Computed values

DFT (r2SCAN) predicts that Fe3 Mn1 S6 Y2 [C2/m] has a maximum local magnetic moment of 4.29 Bohr magnetons, a saturation magnetisation μ_0M_s of 0.00 T and an energy of the lowest non-ferromagnetic order relative to the ferromagnetic state of -22 meV per magnetic atom.